Computed values

Within DFT (PBEsol), monoclinic Cd2SrK2S4 [C2/m] is found to have a volume per atom of 27 Å³ per atom.

cubic ReAcK2O6 [Fm-3m] was studied in r2SCAN meta-GGA, where its volume per atom equals 16 Å³ per atom.